Calculated properties

r2SCAN+U+rVV10 predicts that Sr2CoO2I2 (I4/mmm, tetragonal) has a conventional cell volume of 323.3 Å³ and a number of atoms in the cell of 14.